Calculated properties

According to r2SCAN+rVV10, NaTaSb2 in R-3m has a net moment of 0.00 μB per formula unit. At the PBEsol level, SnSrRu2O6 in Imm2, No. 44 (remark: another spin order may be lower) shows a magnetic moment of 2.00 μB per formula unit. According to r2SCAN, Fe2CoPd3Ni2 in R3m, No. 160 (remark: another spin order may be lower) has a net magnetic moment of 10.30 μB per formula unit. At the r2SCAN level, MnPtF4 in I4/mcm, No. 140 shows a total magnetic moment of 0.00 μB/formula unit. At the HSE06 level, W6Fe7 μ phase (remark: other calculations of this phase find no net moment) shows a magnetic moment of 18.80 μB/formula unit. According to r2SCAN, RbMgPdF6 in Imma, No. 74 has a net magnetic moment of 0.00 μB per formula unit. According to r2SCAN, Bi23IrO36 in P1 has a net magnetic moment of 0.00 μB/formula unit. At the r2SCAN level, Sc3Hf2B4N3 in P63mc, No. 186 shows a total spin moment of 0.00 μB/formula unit. According to PBE, BiAlSiO5 in P-1, No. 2 has a net magnetic moment of 0.00 μB per formula unit. According to r2SCAN, Ag5Au3Si2 in Cm, No. 8 has a net magnetic moment of 0.00 μB/formula unit. According to r2SCAN, BeH(BH4) in I212121 has a magnetic moment of 0.00 μB per formula unit. At the HSE06 level, Ta3SbO9 in P21/m, No. 11 shows a net moment of 0.00 μB per formula unit.